Simulation summary

formula & symmetry & system & method & remark & result \\
\hline
gallium nitride (GaN) & - & defect pair of Ca replacing Ga and Li replacing Ga (Ca$_{\mathrm{Ga}}$–Li$_{\mathrm{Ga}}$) & DFT (r2SCAN) & the host may rearrange around Ca_Ga–Li_Ga(0) & E(0/2−) - E$_{VBM}$ 0.69 eV \\
magnesium thioaluminate (MgAl$_{2}$S$_{4}$) & No. 62 & Fe replacing Mg (Fe$_{\mathrm{Mg}}$) & hybrid DFT (HSE06) & - & E(+/0) - E$_{VBM}$ 0.85 eV; E$_{CBM}$ - E(+/0) 3.22 eV; E(0/−) - E$_{VBM}$ 3.63 eV; E$_{CBM}$ - E(0/−) 0.43 eV \\